Calculated properties

ordered Cd₀.₅Hg₀.₅S in Cm by PBE => unit cell volume 427.2 Å³, number of atoms in the cell 16